First-principles data

| formula | space group | theory | result |
|---|---|---|---|
| Cr4V3 | R3m, No. 160 | SevenNet-l3i5 (machine-learned potential) | cell volume (hexagonal axes, 21 atoms) 257.1 Å³ |
| Ru6YLaB4 | P6/mmm, No. 191 | DFT-PBE | unit cell volume 161.9 Å³; number of formula units Z 1 |